{"compound": "Sc2Cu2Al", "space_group": "P4/mbm", "method": "r2SCAN", "hull distance [meV per atom]": 22, "crystal binding energy relative to isolated atoms [eV atom⁻¹]": 4.27, "DOS at the Fermi level [per eV per atom]": 0.73, "unenhanced Sommerfeld coefficient γ [mJ/(mol K²)]": 8.55, "mass per unit volume [g cm⁻³]": 4.78}
{"compound": "LiNi3", "space_group": "Imm2, orthorhombic", "method": "r²SCAN, quasi-harmonic to first order, at constant pressure, with the electrons' part, if any", "constant-pressure heat capacity C_p at 300 K computed with the r2SCAN functional [J/(mol K)]": 90.8}
{"compound": "Sc4PdInAl2", "space_group": "R-3m, rhombohedral", "method": "r2SCAN", "hull distance [meV per atom]": 86, "crystal binding energy relative to isolated atoms [eV atom⁻¹]": 4.28, "DOS at the Fermi level [per eV per atom]": 0.50, "unenhanced Sommerfeld coefficient γ [mJ/(mol K²)]": 9.36, "mass per unit volume [g cm⁻³]": 4.76}
{"compound": "CdAlSbTe", "space_group": "R3m", "method": "r2SCAN", "S_298.15 [J/(mol K)]": 157.68}